Calculated properties

[r2SCAN+rVV10] PbPt (space group P6₃/mmc, No. 194): volume of the conventional unit cell = 87.76 Å³, number of atoms in the cell = 4
[DFT-r2SCAN] C₃InV₄ (space group P6₃/mmc, No. 194): volume of the conventional unit cell = 175.8 Å³, number of formula units Z = 2
[DFT-PBEsol] CoIr3Pt8 (space group C2/m): unit-cell volume (24 atoms) = 347.3 Å³
[DFT-r2SCAN] RbNbWO6 (space group P3): cell volume V (27 atoms) = 452.0 Å³